{"compound": "LuH2O2Cl", "space_group": "No. 11", "method": "r2SCAN", "lowest optical-branch frequency at the BZ center (negative for an imaginary mode) [cm^-1]": 101.0}
{"compound": "YCuMnGe2", "space_group": "No. 119", "system": "ε_[110] = -1.5%, uniaxial", "method": "HSE06", "lowest optical-branch frequency at the BZ center (negative for an imaginary mode) [cm^-1]": 93.11}
{"compound": "MgCd4S2Te3", "space_group": "No. 160", "method": "HSE06", "lowest optical-branch frequency at the BZ center (negative for an imaginary mode) [cm^-1]": 23.88}
{"compound": "Sn5Ge2Si3", "space_group": "Imm2", "system": "-2.4% biaxial strain in the (100) plane, other dimensions held", "method": "MACE-MPA-0 (machine-learned potential)", "lowest optical-branch frequency at the BZ center (negative for an imaginary mode) [cm^-1]": 24.21}
{"compound": "WPt5", "space_group": "No. 189", "system": "ε_[1-100] = +3%, uniaxial", "method": "PBEsol", "lowest optical-branch frequency at the BZ center (negative for an imaginary mode) [cm^-1]": 73.63}
{"compound": "NaIF", "space_group": "No. 139", "method": "HSE06", "lowest optical-branch frequency at the BZ center (negative for an imaginary mode) [cm^-1]": -116.8}
{"compound": "t-Se", "system": "biaxially strained by -0.75% in the (10-10) plane", "method": "HSE06+D3", "lowest optical-branch frequency at the BZ center (negative for an imaginary mode) [cm^-1]": 86.80}
{"compound": "Cd2SnGeAs4", "space_group": "No. 82", "method": "r2SCAN", "lowest optical-branch frequency at the BZ center (negative for an imaginary mode) [cm^-1]": 45.37}
{"compound": "BiRhI6", "space_group": "C2", "system": "-2.25% uniaxial strain along [100], other dimensions held", "method": "rVV10", "lowest optical-branch frequency at the BZ center (negative for an imaginary mode) [cm^-1]": 22.11}
{"compound": "PbHgSn2Se4", "space_group": "No. 47", "method": "MACE-MPA-0 (machine-learned potential)", "lowest optical-branch frequency at the BZ center (negative for an imaginary mode) [cm^-1]": -38.10}
{"compound": "InGa4PAs4", "space_group": "No. 160", "method": "HSE06", "lowest optical-branch frequency at the BZ center (negative for an imaginary mode) [cm^-1]": 41.18}
{"compound": "Cs2Te5", "space_group": "No. 12", "method": "r2SCAN", "lowest optical-branch frequency at the BZ center (negative for an imaginary mode) [cm^-1]": 32.77}
{"compound": "NiTaF6", "space_group": "No. 225", "method": "r2SCAN", "remark": "doubtful: the run may have ended in a false, metastable or unconverged electronic or spin state", "lowest optical-branch frequency at the BZ center (negative for an imaginary mode) [cm^-1]": -1010}
{"compound": "Zr3Mg", "space_group": "No. 47", "system": "lattice fixed to that of Zr3Zn", "method": "HSE06", "lowest optical-branch frequency at the BZ center (negative for an imaginary mode) [cm^-1]": 116.2}
{"compound": "MgZrPdZn", "space_group": "No. 216", "method": "PBEsol", "lowest optical-branch frequency at the BZ center (negative for an imaginary mode) [cm^-1]": 109.0}
{"compound": "Sr5MgO6", "space_group": "C2/m", "method": "PBEsol", "lowest optical-branch frequency at the BZ center (negative for an imaginary mode) [cm^-1]": -71.19, "relative permittivity ε_r (electronic contribution, averaged over directions)": 3.883, "mean long-wavelength refractive index": 1.970}
{"compound": "CsClF6", "space_group": "No. 166", "system": "ε_[11-20] = -2%, uniaxial", "method": "PBEsol", "lowest optical-branch frequency at the BZ center (negative for an imaginary mode) [cm^-1]": 34.70, "relative permittivity ε_r (electronic contribution, averaged over directions)": 2.339, "mean long-wavelength refractive index": 1.529}
{"compound": "AlNbO4", "space_group": "No. 119", "system": "initial space group Imm2", "method": "PBEsol", "lowest optical-branch frequency at the BZ center (negative for an imaginary mode) [cm^-1]": 168.9, "relative permittivity ε_r (electronic contribution, averaged over directions)": 4.983, "mean long-wavelength refractive index": 2.232, "birefringence (n_e − n_o)": -0.020}
{"compound": "IrS2", "space_group": "No. 136", "method": "HSE06", "lowest optical-branch frequency at the BZ center (negative for an imaginary mode) [cm^-1]": -87.03}
{"compound": "Ti3Pd2Zn", "space_group": "No. 99", "method": "PBEsol", "lowest optical-branch frequency at the BZ center (negative for an imaginary mode) [cm^-1]": 89.29}
{"compound": "BaCaNi2Si2", "space_group": "P4mm", "method": "MACE-MPA-0 (machine-learned potential)", "lowest optical-branch frequency at the BZ center (negative for an imaginary mode) [cm^-1]": 60.29}
{"compound": "Ca3NP", "space_group": "No. 194", "method": "HSE06", "lowest optical-branch frequency at the BZ center (negative for an imaginary mode) [cm^-1]": -44.15}
{"compound": "SnPtS2Te2", "space_group": "P2/m", "system": "-1.2% uniaxial strain along [100]", "method": "HSE06+D3(BJ)", "lowest optical-branch frequency at the BZ center (negative for an imaginary mode) [cm^-1]": 83.76}
{"compound": "Mg2CdZnO4", "space_group": "No. 121", "method": "r2SCAN", "lowest optical-branch frequency at the BZ center (negative for an imaginary mode) [cm^-1]": 130.2, "direction-averaged lattice contribution to the thermal conductivity at 300 K [W/(m K)]": 21.94, "κ_lat ⊥ c at 300 K [W/(m K)]": 24.78, "c-axis lattice thermal conductivity at 300 K [W/(m K)]": 16.26, "average lattice thermal conductivity of the isotopically pure crystal at 300 K [W/(m K)]": 23.17}